Calculated properties

Task: estimate the LDA result for ZrMoP (P-62m).
Answer: unit cell volume (9 atoms) 138.5 Å³